Simulation summary

## RuRhAl2 (space group P4/mmm)
PBEsol results
remark: doubtful: it relaxed to a cell whose proportions differ from the given one's by over 8%
volume of the unit cell: 52.53 Å³
number of atoms in the cell: 4